Computed values

Sc<sub>2</sub>Mn<sub>3</sub>Ni in P6<sub>3</sub>/mmc, hexagonal / r2SCAN meta-GGA / conventional cell volume: 190.3 Å³ / number of formula units Z: 2
SrAuSn in P4/nmm, tetragonal / HSE06 hybrid DFT / unit cell volume: 171.3 Å³ / number of atoms in the cell: 6 / volume per atom: 28.56 Å³
InGaAl3Sb5 (indium gallium aluminum antimonide) in Cm, monoclinic / DFT (PBEsol) / cell volume: 603.0 Å³ / number of formula units Z: 2 / volume per atom: 30.15 Å³
Hg3ZnTe4 in R3m / Stillinger-Weber (force field) / unit cell volume (hexagonal axes): 773.4 Å³ / number of formula units Z: 3